Formula  Space group  Functional  Cell volume [Å³]  Number of atoms in the cell  Volume per atom [Å³]
orthorhombic copper platinum oxide (CuPtO2)  Pmmm  r2SCAN+U  47.76  4  11.94
monoclinic Ga2B3N3As2  Cm  PET-MAD-S 1.6 (machine-learned potential)  219.2  20  10.96